When Cd4TeSe3 (P-43m) is calculated with DFT-PBE, the unit-cell volume is 248.9 Å³ and the number of formula units Z is 1.

When In3P2As (P3m1) is calculated with DFT-PBE, the unit cell volume is 164.8 Å³, the number of formula units Z is 1 and the volume per atom is 27.47 Å³.

We ran DFT-r2SCAN on Ba3SrNb2O9 (P6_3/m) and found that its cell volume is 495.6 Å³, its number of formula units Z is 2 and its volume per atom is 16.52 Å³.

When BiCN2F (Cmcm) is calculated with DFT-PBEsol, the cell volume is 252.2 Å³ and the number of atoms in the cell is 20.

We ran DFT-r2SCAN on HT-TiPtGe (Pnma) and found that its unit cell volume (12 atoms) is 186.8 Å³.

We ran r2SCAN+rVV10 on In2ThI6 (P21/c) and found that its volume of the unit cell (18 atoms) is 762.3 Å³ and its volume per atom is 42.35 Å³.

When ordered AgBr0.75I0.25 (I-42m) is calculated with DFT (LDA), the unit cell volume is 468.7 Å³ and the number of atoms in the cell is 16.

When PbPa2F11 (Ibam) is calculated with DFT-r2SCAN, the conventional cell volume is 1056 Å³ and the number of atoms in the cell is 56.